double perovskite Sr2AlTaO6 (Fm-3m), +1% biaxial strain in the (110) plane by r2SCAN -> strain-induced change in total energy 2.852 meV/atom, mean in-plane normal stress in the tension-positive convention 3.804 GPa